Formula  Symmetry  System  Functional  Remark  Computed band gap [eV]  observed
rhombohedral Lu2YBiO6  R3  -  r2SCAN  -  3.6  -
monoclinic Rb2CaCeSe4  P2/m  -  HSE06  -  1.7  -
orthorhombic Sr4Pd8Bi3Sb  Fmm2  (010) in-plane biaxial strain of +1.5%  HSE06  -  0.0  -
Lu2PoO2  I4/mmm  -  HSE06  -  0.8  -
monoclinic Pb2Bi2O7  Cm  -  HSE06  -  1.8  -
CsKNa2Te2  P-3m1  (10-10) surface, 4.6 Å film  PBEsol  -  1.0  -
orthorhombic Pr2ZrS5  Pnma  -  HSE06  4f levels left out  1.8  -
monoclinic FeCr2S4(010) surface  C2/m  thickness t = 6.2 Å  r2SCAN  -  0.0  -
tetragonal TlInTe2  -  (100) in-plane biaxial strain of -1%  mBJ  -  1.0  unstrained TlInTe2 (I4/mcm): band gap = 0.86 eV (indirect)
Lu2Mg3O6  Fddd  -  HSE06  -  5.8  -
rhombohedral TiTa3C3Si  R3m  -  HSE06  -  0.0  -
monoclinic AgAuP3  C2/m  -  r2SCAN  -  0.2  -
tetragonal Ta2VRh  P4/mmm  -  HSE06  -  0.0  -
rhombohedral Ba2SeI  R-3m  -  r²SCAN+rVV10  -  0.0  -
cubic Rh7Al  Fm-3m  -  r2SCAN  -  0.0  -
In4Ga2Te3Se3  P3m1  -1.2% biaxial strain in the (0001) plane  HSE06+D3  -  1.3  -
orthorhombic CClF3  Cmc2_1  -  rev-vdW-DF2  -  6.4  -
trigonal BaCaIrZn6  P3m1  -  HSE06  -  0.0  -
cubic Ni2PbO4  Fd-3m  -  LDA  -  0.0  -
1T-SnSe2  -  at a pressure of 1 GPa  r²SCAN+D3(BJ)  -  0.8  SnSe2 (CdI2 type (C6), P-3m1) at ambient pressure: band gap = 1.0 eV (indirect)
Mg5TeSe3S  R3m  -  r²SCAN+rVV10  -  0.9  -
rhombohedral AgGaO2  R3m  -  HSE06  -  1.8  AgGaO2 (β, cristobalite type): band gap = 2.18 eV
HfZrO4  Pmma  -  HSE06  -  5.7  -
triclinic Na3EuTi2Nb2O12  P1  -  HSE06  -  3.0  -